Crystal; Space group; Functional; Pugh's ductility index (B/G); Speed of sound (longitudinal) [km s⁻¹]; Transverse sound velocity [km s⁻¹]; Average elastic wave velocity vm [km s⁻¹]; T_Debye [K]; Minimum lattice thermal conductivity [W m⁻¹ K⁻¹]
I3Mn2O5Sb3; P-1, triclinic; r2SCAN+U+rVV10; 1.96; 2.60; 1.43; 1.60; 167; 0.38